First-principles data

1. Sn₂CuSb (R3̄m), in the unit cell of AuSn₂Sb: r2SCAN meta-GGA (remark: doubtful) ħω_p,ab 7.167 eV